Simulation summary

MgGa2Se4 (P-42m) by r²SCAN+rVV10 -> electron mass (in the ab plane) 0.19 m_e, electron mass (along c) 0.21 m_e
Cs3Zn(NO3)I4 (#62) by r²SCAN+rVV10 -> electron mass (along a) 11 m_e, electron mass (along c) 18 m_e, electron mass (along b) 29 m_e
Cs4AuH3 (Pmmm) by r²SCAN+rVV10 -> electron mass (along a) 0.26 m_e, electron mass (along c) 0.60 m_e, electron mass (along b) 0.62 m_e
alpha-barium metaborate by r2SCAN -> electron mass (in the ab plane) 0.70 m_e, electron mass (along c) 0.48 m_e
C10H16Cl4N6Pd (#2) by r²SCAN+rVV10 -> electron mass (along b) 0.60 m_e
C8N4S3 (#14) by r²SCAN+rVV10 -> electron mass (along b) 3.1 m_e, electron mass (at 15° from c) 5.3 m_e, electron mass (at 15° from the normal to the bc plane) 29 m_e
C14H12ClN5 (#2) by r²SCAN+rVV10 -> electron mass (at 20° from the normal to the ac plane) 9.3 m_e, electron mass (at 20° from a) 12 m_e, electron mass (at 10° from the normal to the ab plane) 35 m_e
MgCr2O6 (#12) by r²SCAN+U -> electron mass (along b) 2.5 m_e, electron mass (along a) 15 m_e
Li3Sm2DySe6 (C2/m) by r2SCAN -> electron mass (along b) 0.41 m_e, electron mass (along a) 0.41 m_e, electron mass (normal to the ab plane) 0.52 m_e
Ca5Si2N6 (#15) by r2SCAN -> electron mass (along b) 0.43 m_e, electron mass (at 4° from the normal to the bc plane) 0.56 m_e, electron mass (at 4° from c) 0.60 m_e
C12H16Cl2N4O5 (#2) by r²SCAN+rVV10 -> electron mass (at 24° from [1−10]) 8.7 m_e, electron mass (at 15° from [110]) 11 m_e, electron mass (at 8° from the normal to the ab plane) 23 m_e
K2Mg2TeO6 (#12) by r2SCAN -> electron mass (at 5° from a) 0.47 m_e, electron mass (along b) 0.49 m_e, electron mass (at 5° from the normal to the ab plane) 0.65 m_e
LaAg2PuO2Te2 (#99) by r2SCAN -> electron mass (in the ab plane) 12 m_e
bismuth magnesium titanate (Bi2MgTiO6) (#99) by r2SCAN -> electron mass (in the ab plane) 0.35 m_e, electron mass (along c) 0.41 m_e
K3HoBr6 (P21/c) by r²SCAN+rVV10 -> electron mass (along b) 4.6 m_e, electron mass (at 14° from c) 8.8 m_e, electron mass (at 14° from the normal to the bc plane) 15 m_e
K2CaNpTe4 (#10) by r²SCAN+rVV10 -> electron mass (along b) 6.2 m_e, electron mass (at 4° from a) 6.5 m_e